Calculated properties

Compound & Symmetry & Theory & Result \\
\hline
Ba2NdN2 & Immm, #71 & r²SCAN+rVV10 & unit cell volume (Z = 2) 253.1 Å³ \\
CaCuOS & Pmmm, #47 & DFT-LDA & unit cell volume 61.67 Å³; number of formula units Z 1 \\